Calculated properties

compound	space group	theory	result
Sc3P	Pnma	r²SCAN	average on-site harmonic force constant for scandium 103 N/m; average on-site harmonic force constant for phosphorus 125 N/m
PbFe3(PO4)(SO4)(OH)6	R3m	r²SCAN+U	average on-site harmonic force constant for lead 62 N/m; average on-site harmonic force constant for iron 276 N/m; average on-site harmonic force constant for hydrogen 248 N/m; average on-site harmonic force constant for phosphorus 962 N/m; average on-site harmonic force constant for sulfur 1198 N/m; average on-site harmonic force constant for oxygen 356 N/m
V5Sb4	I4/m, #87	r²SCAN	average on-site harmonic force constant for vanadium 134 N/m; average on-site harmonic force constant for antimony 140 N/m
Mn2GeSe4	I-42m	r²SCAN+rVV10	average on-site harmonic force constant for manganese 108 N/m; average on-site harmonic force constant for germanium 208 N/m; average on-site harmonic force constant for selenium 122 N/m
Sc2CoSi2	C2/m	r²SCAN	average on-site harmonic force constant for scandium 125 N/m; average on-site harmonic force constant for cobalt 160 N/m; average on-site harmonic force constant for silicon 169 N/m
VSi2	Fddd	r²SCAN	average on-site harmonic force constant for vanadium 267 N/m; average on-site harmonic force constant for silicon 184 N/m
ZnO	R3m	r²SCAN	average on-site harmonic force constant for zinc 176 N/m; average on-site harmonic force constant for oxygen 205 N/m
ZnCr2O6	C2/m, #12	r²SCAN+U	average on-site harmonic force constant for zinc 89 N/m; average on-site harmonic force constant for chromium 710 N/m; average on-site harmonic force constant for oxygen 257 N/m
SrZnO2	P3_121, #152	r²SCAN	average on-site harmonic force constant for strontium 117 N/m; average on-site harmonic force constant for zinc 196 N/m; average on-site harmonic force constant for oxygen 155 N/m
Be2GeSiAs4	I-4, #82	r²SCAN	average on-site harmonic force constant for beryllium 131 N/m; average on-site harmonic force constant for germanium 206 N/m; average on-site harmonic force constant for silicon 223 N/m; average on-site harmonic force constant for arsenic 191 N/m
monoclinic CaGa2O4	-	r²SCAN	average on-site harmonic force constant for calcium 117 N/m; average on-site harmonic force constant for gallium 385 N/m; average on-site harmonic force constant for oxygen 237 N/m
Sr3Ga2N4	Pnna, #52	r²SCAN	average on-site harmonic force constant for strontium 108 N/m; average on-site harmonic force constant for gallium 265 N/m; average on-site harmonic force constant for nitrogen 168 N/m
Ag6SbF12	R-3, #148	r²SCAN	average on-site harmonic force constant for silver 81 N/m; average on-site harmonic force constant for antimony 749 N/m; average on-site harmonic force constant for fluorine 99 N/m
BaAg2SnSe4	I222, #23	r²SCAN+rVV10	average on-site harmonic force constant for silver 55 N/m; average on-site harmonic force constant for barium 52 N/m; average on-site harmonic force constant for tin 199 N/m; average on-site harmonic force constant for selenium 100 N/m
SrGa4O7	Pmn2_1, #31	r²SCAN	average on-site harmonic force constant for strontium 66 N/m; average on-site harmonic force constant for gallium 390 N/m; average on-site harmonic force constant for oxygen 251 N/m
YNiSi	Pnma, #62	r²SCAN	average on-site harmonic force constant for yttrium 133 N/m; average on-site harmonic force constant for nickel 84 N/m; average on-site harmonic force constant for silicon 130 N/m
Mg4Te3Se	P-4m2, #115	r²SCAN+rVV10	average on-site harmonic force constant for magnesium 84 N/m; average on-site harmonic force constant for tellurium 98 N/m; average on-site harmonic force constant for selenium 97 N/m
SmVO4	I41/amd	r²SCAN	average on-site harmonic force constant for samarium 215 N/m; average on-site harmonic force constant for vanadium 816 N/m; average on-site harmonic force constant for oxygen 242 N/m
BaIn2O4	P2_1/m, #11	r²SCAN	average on-site harmonic force constant for barium 103 N/m; average on-site harmonic force constant for indium 262 N/m; average on-site harmonic force constant for oxygen 150 N/m
SrPtGe3	I4mm	r²SCAN	average on-site harmonic force constant for strontium 65 N/m; average on-site harmonic force constant for platinum 156 N/m; average on-site harmonic force constant for germanium 109 N/m
chalcopyrite MgSnP2	-	r²SCAN	average on-site harmonic force constant for magnesium 101 N/m; average on-site harmonic force constant for tin 186 N/m; average on-site harmonic force constant for phosphorus 155 N/m
Zn3B7O13F boracite	-	r²SCAN	average on-site harmonic force constant for zinc 138 N/m; average on-site harmonic force constant for boron 559 N/m; average on-site harmonic force constant for oxygen 436 N/m; average on-site harmonic force constant for fluorine 68 N/m
rhombohedral GeTe	-	r²SCAN+rVV10	average on-site harmonic force constant for germanium 62 N/m; average on-site harmonic force constant for tellurium 79 N/m
(H3O)NO3	Pna2_1, #33	r²SCAN+rVV10	average on-site harmonic force constant for nitrogen 961 N/m; average on-site harmonic force constant for hydrogen 202 N/m; average on-site harmonic force constant for oxygen 459 N/m
HfVP	Pnma, #62	r²SCAN	average on-site harmonic force constant for hafnium 218 N/m; average on-site harmonic force constant for vanadium 226 N/m; average on-site harmonic force constant for phosphorus 224 N/m
Ca2SnO4	Pbam, #55	r²SCAN	average on-site harmonic force constant for calcium 154 N/m; average on-site harmonic force constant for tin 397 N/m; average on-site harmonic force constant for oxygen 174 N/m
CsYbS2	P6_3/mmc, #194	r²SCAN+rVV10	average on-site harmonic force constant for cesium 39 N/m; average on-site harmonic force constant for ytterbium 126 N/m; average on-site harmonic force constant for sulfur 88 N/m
AgTiF6	P-1, #2	r²SCAN	average on-site harmonic force constant for silver 201 N/m; average on-site harmonic force constant for titanium 448 N/m; average on-site harmonic force constant for fluorine 124 N/m
Ca2Mo3O8	P63mc	r²SCAN+U	average on-site harmonic force constant for calcium 147 N/m; average on-site harmonic force constant for molybdenum 405 N/m; average on-site harmonic force constant for oxygen 200 N/m
ZnP2S6	C2/c	r²SCAN	average on-site harmonic force constant for zinc 95 N/m; average on-site harmonic force constant for phosphorus 348 N/m; average on-site harmonic force constant for sulfur 160 N/m
C3H4LiN7O	P-1, #2	r²SCAN+rVV10	average on-site harmonic force constant for lithium 80 N/m; average on-site harmonic force constant for carbon 869 N/m; average on-site harmonic force constant for oxygen 510 N/m; average on-site harmonic force constant for nitrogen 633 N/m; average on-site harmonic force constant for hydrogen 230 N/m
MnPt7	Fm-3m	r²SCAN	average on-site harmonic force constant for manganese 109 N/m; average on-site harmonic force constant for platinum 178 N/m